- LaCuOS [P4/nmm]: r²SCAN r.m.s. amplitude of thermal vibration of La along the c-axis at T = 298 K 0.078 Å, rms displacement of La perpendicular to c at 298 K 0.071 Å, r.m.s. amplitude of thermal vibration of Cu along the c-axis at T = 298 K 0.131 Å, rms displacement of Cu perpendicular to c at 298 K 0.148 Å, r.m.s. amplitude of thermal vibration of O along the c-axis at T = 298 K 0.094 Å, rms displacement of O perpendicular to c at 298 K 0.076 Å
- CrIr3 [Pm-3m], [110], [001] shear strain component = +0.75%: OFR2 total magnetic moment per atom 0.31 Bohr magnetons per atom
- LaTi2Rh2 [I4/mmm]: r²SCAN K_0 117 GPa
- BaSn2F11 [Cmmm]: r²SCAN effective mass of holes in the c direction 2.7 m₀, hole effective mass along [010] 6.8 m₀, effective hole mass parallel to a 31 m₀
- ordered Ba0.5Sr0.25Ca0.25O [P2/m]: r²SCAN ω_max 463 cm⁻¹, frequency of the highest longitudinal optical (LO) mode at the Γ point 463 cm⁻¹, mean phonon frequency 198 cm⁻¹, Debye temperature from the mean phonon frequency 381 K, largest phonon band gap 0 cm⁻¹, ZPE 36.9 meV per atom
- LaMg2In [P4/mmm]: r²SCAN 5p orbital population per In atom (occupied states) 2.8, centre of gravity of the occupied In 5p states with respect to the Fermi energy -1.48 eV
- YAg2InO4 [P-3m1], temp. 300 K: r²SCAN frequency below which phonons contribute 50% of κ_L in 100 nm grains 99 cm⁻¹, frequency below which phonons contribute 90% of κ_L in 100 nm grains 228 cm⁻¹
- MgHg2Se2S [Cmc2_1]: HSE06+D3 calculated smallest valence-to-conduction band separation at the same k-point 1.35 eV, calculated SOC-corrected band gap 1.28 eV, density 6.57 g/cc, decomposition energy (negative if stable) 89 meV per atom